First-principles data

Nb3ScO6 (space group P63/mcm, hexagonal) | GGA-PBEsol | ΔEf -2.82 eV atom⁻¹
tetragonal InAgS2 | r²SCAN | ΔEf -0.58 eV atom⁻¹